According to r²SCAN+rVV10 shifted to the HSE06 gap, AsPO4 in P21/m has a refractive index in the long-wavelength limit of 1.81, an optical permittivity ε_opt of 3.29, a refractive index n (λ = 589 nm) of 1.84, a Δn (long-wavelength limit) of 0.162, a 589 nm birefringence of 0.176 and an Abbe number of 44.